Calculated properties

At the LDA level, orthorhombic CGe₃Si (No. 44) shows a unit-cell volume of 336.0 Å³ and a number of atoms in the cell of 20.
At the MACE-MPA-0 (machine-learned potential) level, monoclinic Mg₉Zn₂CdO₁₂ (No. 12) shows a cell volume V of 483.5 Å³, a number of atoms in the cell of 48 and a volume per atom of 10.07 Å³.
According to PBEsol, trigonal Mo₅S₆ (No. 163) has a cell volume of 328.8 Å³ and a number of formula units Z of 2.
At the B1WC level, tetragonal CsCuBr₂I (No. 139) shows a cell volume of 647.3 Å³ and a number of atoms in the cell of 20.